We ran DFT (r2SCAN) on Sc4BiS2 (Cmcm) and found that its rms displacement at 298 K (S, a) is 0.078 Å, its rms displacement at 298 K (S, b) is 0.080 Å and its rms displacement at 298 K (S, c) is 0.079 Å.
We ran DFT (r2SCAN) on Sr3CaMn2O5S2 (I-4m2) and found that its rms displacement at 298 K (Sr, c) is 0.092 Å, its rms displacement at 298 K (Sr, perpendicular to c) is 0.081 Å, its rms displacement at 298 K (Ca, c) is 0.085 Å, its rms displacement at 298 K (Ca, perpendicular to c) is 0.118 Å, its rms displacement at 298 K (Mn, c) is 0.067 Å and its rms displacement at 298 K (Mn, perpendicular to c) is 0.060 Å.